Calculated properties

- tetragonal YbGa2Al2 (space group I4/mmm, #139): r²SCAN size of the Al NMR quadrupolar coupling CQ 4.17 MHz, frequency of the uppermost Al NQR line 1.25 MHz